Simulation summary

According to DFT (PBEsol), KMn<sub>8</sub>O<sub>16</sub> (space group P4/n) has a density of 4.62 g/cc, an energy relative to competing phases of -6 meV atom⁻¹ and an electronic DOS g(E<sub>F</sub>) of 0.29 per eV per atom. In experiments on KMn8O16 (cryptomelane, C2/m), the density is 4.3 g/cm³. At the hybrid DFT (HSE06) level, wurtzite CdS (space group P63mc) shows a density of 4.704 g/cc, an average distance from each atom to its closest neighbor of 2.548 Å, a unit-cell edge length a of 4.170 Å, a cell parameter along the c axis of 6.774 Å and a S-site bond length averaged over the 4 nearest neighbours of 2.549 Å. Experimentally, it has a density of 4.82 g/cm³ (300 K) and a = 4.135 Å (300 K). According to DFT (r2SCAN), Hf<sub>5</sub>TiC<sub>4</sub> (space group C2/m) has a density of 11.42 g/cc, an energy relative to competing phases of 104 meV atom⁻¹, an E<sub>coh</sub> of 7.52 eV/atom and an electronic DOS g(E<sub>F</sub>) of 0.52 per eV per atom. At the DFT (PBEsol) level, CaY<sub>2</sub>O (space group R-3m) shows a density of 4.06 g/cc, an energy relative to competing phases of 150 meV atom⁻¹ and an electronic DOS g(E<sub>F</sub>) of 0.92 per eV per atom. At the r2SCAN+rVV10 level, Mn<sub>2</sub>Zn<sub>3</sub>Sb<sub>4</sub> (space group P3m1) shows a density of 6.70 g/cc, an energy relative to competing phases of 90 meV atom⁻¹, an E<sub>coh</sub> of 2.62 eV/atom and an electronic DOS g(E<sub>F</sub>) of 0.33 per eV per atom. According to DFT (r2SCAN), Ba2CaWO6 (space group I4/m) has a density of 6.66 g/cc. At the r2SCAN+rVV10 level, glassy aluminum germanium strontium oxide (Al<sub>0.53</sub>Ge<sub>0.36</sub>Sr<sub>0.11</sub>O<sub>1.625</sub>) (remark: a learned potential made the glass) shows a density of 3.85 g/cc. According to r2SCAN+rVV10, BaAu<sub>2</sub>GeTe<sub>2</sub>S<sub>2</sub> (space group C2) has a density of 6.58 g/cc. According to DFT (r2SCAN), Y2Ni4ZnSn3 (space group P-4m2) has a density of 7.57 g/cc. At the r2SCAN+rVV10 level, glassy Si-Mg-O (cation ratio Si:Mg = 85:15) (remark: a learned potential made the glass) shows a density of 2.30 g/cc. According to DFT (r2SCAN), Ca<sub>2</sub>MgC<sub>3</sub>P<sub>2</sub> (space group P-3m1) has a density of 2.34 g/cc, an energy relative to competing phases of 50 meV atom⁻¹, an E<sub>coh</sub> of 5.17 eV/atom and an electronic DOS g(E<sub>F</sub>) of 0.21 per eV per atom. According to r2SCAN+rVV10, glassy Ge-Se-Te (27 at.% Se and 25 at.% Te, balance Ge) (remark: a learned potential made the glass) has a density of 5.164 g/cc, a Young's modulus of elasticity of 28.595 GPa, a mean number of nearest neighbours of 2.953, an avg. bond length of 2.606 Å and a formation energy of -0.034 eV/atom.